Calculated properties

Crystal & Space group & Theory & Remark & Result \\
\hline
ordered In$_{0.8}$Ga$_{0.2}$As$_{0.6}$Sb$_{0.4}$ & Imm2 & r2SCAN & - & cell volume V (20 atoms) 486.7 Å³; volume per atom 24.34 Å³ \\
Mo$_2$CrLi$_3$O$_6$ & C2/m & PBEsol & not the ground state & cell volume 210.3 Å³; number of formula units Z 2; volume per atom 8.763 Å³ \\
AlSiTe & R$\bar{3}$m & r²SCAN+rVV10 & - & unit cell volume (hexagonal axes, 18 atoms) 488.3 Å³ \\
BaNa6As & R-3m & WC & - & unit cell volume (hexagonal axes) 802.1 Å³; number of formula units Z 3 \\
HfWAlC & P-6m2 & r2SCAN & - & unit cell volume (Z = 2) 117.0 Å³ \\
thorium titanate & C2/c & SevenNet-0 (machine-learned potential) & - & unit-cell volume (36 atoms) 446.9 Å³ \\
DyMnSi & Pnma & PBE & - & cell volume (12 atoms) 220.3 Å³ \\
InYS$_3$ & R3c & SevenNet-0 (machine-learned potential) & - & volume of the unit cell (hexagonal axes) 730.9 Å³; number of formula units Z 6; volume per atom 24.36 Å³ \\
AuScCa$_2$O$_6$ & Fm$\bar{3}$m & Hartree-Fock & - & volume of the unit cell (40 atoms) 502.1 Å³ \\
tungsten(VI) chloride & Im$\bar{3}$m & rev-vdW-DF2 & - & volume of the unit cell 483.4 Å³; number of formula units Z 2; volume per atom 34.53 Å³ \\
Al$_2$Cu$_3$Ag$_3$ & R$\bar{3}$m & PBE & - & conventional cell volume (hexagonal axes) 359.9 Å³; number of formula units Z 3; volume per atom 14.99 Å³ \\
NaBZrO$_4$ & I$\bar{4}$ & r2SCAN & - & conventional cell volume 191.9 Å³; number of formula units Z 2 \\
InLa$_3$Te$_6$ & Cmc2$_1$ & r2SCAN & - & unit cell volume (Z = 4) 1496 Å³; volume per atom 37.40 Å³ \\
CaFe3O5 & Cmcm & PBEsol & doubtful & unit cell volume (Z = 4) 357.3 Å³; volume per atom 9.926 Å³ \\
rhombohedral NHF6 & #160 & r²SCAN+rVV10 & - & unit-cell volume (hexagonal axes, 24 atoms) 248.2 Å³ \\
CuCs$_2$AsSe$_4$ & Fddd & r²SCAN+rVV10 & - & volume of the conventional unit cell (64 atoms) 2063 Å³; volume per atom 32.23 Å³ \\
La3P2Se & P-3m1 & r2SCAN & - & cell volume (Z = 1) 168.8 Å³ \\
Pd6AgAl & P4/mmm & r2SCAN & - & volume of the conventional unit cell 119.8 Å³; number of formula units Z 1; volume per atom 14.98 Å³ \\
Hf4N3 & R-3m & r2SCAN & - & cell volume V (hexagonal axes, Z = 3) 275.6 Å³; volume per atom 13.12 Å³ \\
TaHfMg$_3$La$_3$O$_{12}$ & P1 & r2SCAN & - & volume of the conventional unit cell 250.8 Å³; number of atoms in the cell 20 \\
GaTaHf & P4/nmm & PBEsol & - & volume of the unit cell (Z = 2) 108.9 Å³ \\
trigonal elemental selenium & - & r²SCAN+D3(BJ) & - & cell volume V (3 atoms) 81.04 Å³; volume per atom 27.01 Å³ \\
RuCoSc$_{10}$ & P$\bar{1}$ & PBEsol & - & unit cell volume 251.2 Å³; number of formula units Z 1 \\
PdRuTi$_4$ & P4/mmm & HSE03 & - & volume of the unit cell (6 atoms) 92.52 Å³; volume per atom 15.42 Å³ \\
Li4MgSiTe4I2 & C222 & r²SCAN+rVV10 & - & volume of the conventional unit cell (Z = 2) 733.9 Å³ \\
LaPt4Si & P6/mmm & r2SCAN & - & cell volume (12 atoms) 218.2 Å³ \\
diindium trisulfide & R$\bar{3}$m & SevenNet-l3i5+D3(BJ) (machine-learned potential) & - & conventional cell volume (hexagonal axes, Z = 3) 331.8 Å³; volume per atom 22.12 Å³ \\
HfSnO4 & P21212 & r2SCAN & - & unit-cell volume 144.6 Å³; number of formula units Z 2 \\
silver aluminum ditelluride & Pna2$_1$ & HSE06 & - & unit cell volume 494.1 Å³; number of formula units Z 4 \\
B$_2$Al$_2$P$_3$Sb & R3m & mBEEF & - & conventional cell volume (hexagonal axes) 393.2 Å³; number of atoms in the cell 24 \\
indium sesquitelluride & I4$_1$md & r2SCAN & - & unit cell volume 846.9 Å³; number of atoms in the cell 20 \\
PdMgTe & F$\bar{4}$3m & PBE & - & unit cell volume (Z = 4) 263.8 Å³ \\